Calculated properties

Ca2SnO4 (space group Pbam) by r2SCAN → volume of the unit cell 182.3 Å³, number of formula units Z 2